Computed values

Q: What does r2SCAN give for the CdZnTe₂(110)–ScNiGa₂ interface?
A: The γ_int is 0.52 J m-2.

Task: estimate the r2SCAN result for NiB on c-BN(110).
Answer: γ_int 3.82 J m-2

Q: What does r2SCAN give for the CdTe(110)–Na interface?
A: The γ_int is -1.79 J m-2.

Task: estimate the r2SCAN result for the AlN(0001)–TiRe interface.
Answer: γ_int 2.66 J m-2